r2SCAN run on orthorhombic Fe4N in Cmce, #64 finished: density = 7.23 g/cm³, energy above competing phases = 35 meV/atom, cohesive energy = 4.74 eV/atom, states at Fermi level = 0.46 per eV per atom; vs observed: Fe4N (E2_1 cubic, Pm-3m): density 7212 kg/m³